Simulation summary

| Compound | Symmetry | Method | Total magnetic moment per formula unit [μB] |
|---|---|---|---|
| Nb$_{2}$RePtB$_{5}$ | No. 164 | r²SCAN | 0.00 |
| AcPd$_{2}$Tl | No. 51 | r²SCAN | 0.00 |